crystal & symmetry & case & functional & result \\
\hline
tetragonal LaCmO2Br2 & P4mm & - & r²SCAN+rVV10 & calculated band gap with spin-orbit coupling 3.58 eV \\
tetragonal CaIr2Ga2 & P4/nmm & - & r²SCAN & calculated band gap with spin-orbit coupling 0.00 eV \\
hexagonal TiCuSn & P6_3mc & - & r²SCAN & calculated band gap with spin-orbit coupling 0.00 eV \\
(AgxCu1−x)2ZnSiS4 (x = 0.375) & Pc & statistically disordered mixed crystal & HSE & calculated band gap with spin-orbit coupling 2.94 eV; calculated gap bowing 0.47 eV \\
rhombohedral Ag31Au(SO4)8Te8 & R3 & - & r²SCANh & calculated band gap with spin-orbit coupling 1.59 eV; density 6.62 g/cm³; energy above competing phases 11 meV/atom \\
triclinic Li4MnVW2O12 & P1 & - & HSE & calculated band gap with spin-orbit coupling 2.32 eV \\
tetragonal La2IrPd3Sb4 & P-4m2 & - & r²SCAN & calculated band gap with spin-orbit coupling 0.00 eV \\
orthorhombic Ta2NbGe6 & C222 & - & r²SCAN & calculated band gap with spin-orbit coupling 0.00 eV \\
Sc4Au2In5 & P2/m & - & r²SCAN & calculated band gap with spin-orbit coupling 0.00 eV \\
AuAl36B11N48 & P1 & - & HSE & calculated band gap with spin-orbit coupling 1.29 eV \\
Ba3PtBi3 & C2/m & - & HSE & calculated band gap with spin-orbit coupling 0.00 eV \\
rhombohedral Sc3Hf4TaN8 & R-3m & - & HSE & calculated band gap with spin-orbit coupling 0.00 eV \\
monoclinic K2SrAcO4 & P2/m & - & r²SCAN & calculated band gap with spin-orbit coupling 0.00 eV \\
Ca0.125Sr0.875SiO3 & P-1 & random alloy & HSE & calculated band gap with spin-orbit coupling 6.21 eV; calculated gap bowing 0.26 eV \\
Ta4Ni3S16 & C2/m & - & HSE & calculated band gap with spin-orbit coupling 0.00 eV \\
triclinic Ag4Au7Ga & P-1 & - & r²SCAN & calculated band gap with spin-orbit coupling 0.00 eV \\
trigonal Ti3TeSe6 & P-3m1 & - & r²SCAN+rVV10 & calculated band gap with spin-orbit coupling 0.00 eV \\
tetragonal MgPt4Zn2Ge & P4/mmm & - & r²SCAN & calculated band gap with spin-orbit coupling 0.00 eV \\
monoclinic Ca2InSbP & P2_1/m & - & r²SCAN+rVV10 & calculated band gap with spin-orbit coupling 0.00 eV \\
monoclinic CuAuTe & C2/m & - & HSE & calculated band gap with spin-orbit coupling 0.00 eV \\
trigonal RbPt(PO4)2 & P-3 & - & r²SCAN & calculated band gap with spin-orbit coupling 0.00 eV \\
Y3Zn9Sn2 & Immm & - & r²SCAN & calculated band gap with spin-orbit coupling 0.00 eV \\
AgIn2Bi & R3m & - & HSE & calculated band gap with spin-orbit coupling 0.00 eV \\
lukkulaisvaaraite (Ag2Pd14Te9) & - & - & r²SCAN & calculated band gap with spin-orbit coupling 0.00 eV \\